Compound  Space group  Theory  Result
monoclinic C₁₃H₁₆O  Cc  r2SCAN+rVV10  stiffness coefficient c46 -0.6 GPa
cubic B₆Co₄O₁₃  I-43m  r2SCAN+U and HSE06  stiffness coefficient c11 309 GPa; stiffness coefficient c12 142 GPa; stiffness coefficient c44 101 GPa
tetragonal CMnPdY₂  P4/mmm  DFT-r2SCAN  stiffness coefficient c11 207 GPa; stiffness coefficient c12 45.6 GPa; stiffness coefficient c13 40.2 GPa; stiffness coefficient c33 238 GPa; stiffness coefficient c44 42.5 GPa; stiffness coefficient c66 45.9 GPa
α-NaFeO2-type HfN₂Sr  R-3m  DFT-r2SCAN  stiffness coefficient c11 340 GPa; stiffness coefficient c12 83.4 GPa; stiffness coefficient c13 73.4 GPa; stiffness coefficient c33 369 GPa; stiffness coefficient c44 111 GPa; stiffness coefficient c14 12.0 GPa
CeIr2B2  Fddd  DFT-r2SCAN  stiffness coefficient c44 47.7 GPa; stiffness coefficient c55 99.1 GPa; stiffness coefficient c66 62.0 GPa
Y2CoGa  Amm2  DFT-r2SCAN  stiffness coefficient c11 102 GPa; stiffness coefficient c12 56.2 GPa; stiffness coefficient c13 43.1 GPa; stiffness coefficient c22 82.6 GPa; stiffness coefficient c23 48.0 GPa; stiffness coefficient c33 87.5 GPa
Zr2IrAs  P21/m  DFT-r2SCAN  stiffness coefficient c46 2.2 GPa
β-Ge₃N₄  -  DFT-r2SCAN  stiffness coefficient c11 319 GPa; stiffness coefficient c12 164 GPa; stiffness coefficient c13 97.4 GPa; stiffness coefficient c33 436 GPa; stiffness coefficient c44 72.4 GPa
rhombohedral ordered Sr₀.₅Ca₀.₅Se  R-3m  r2SCAN+rVV10  stiffness coefficient c11 91.6 GPa; stiffness coefficient c12 25.3 GPa; stiffness coefficient c13 32.8 GPa; stiffness coefficient c33 85.3 GPa; stiffness coefficient c44 41.6 GPa; stiffness coefficient c14 10.9 GPa
orthorhombic FeGeMnRh  Pmn2₁  DFT-r2SCAN  stiffness coefficient c44 98.1 GPa; stiffness coefficient c55 105 GPa; stiffness coefficient c66 41.6 GPa
monoclinic Ca₂CrO₆V  P2₁/c  r2SCAN+U  stiffness coefficient c11 318 GPa; stiffness coefficient c12 137 GPa; stiffness coefficient c13 122 GPa; stiffness coefficient c22 308 GPa; stiffness coefficient c23 117 GPa; stiffness coefficient c33 346 GPa
Y3Pd3In2Sn  Amm2  DFT-r2SCAN  stiffness coefficient c44 45.9 GPa; stiffness coefficient c55 53.9 GPa; stiffness coefficient c66 51.6 GPa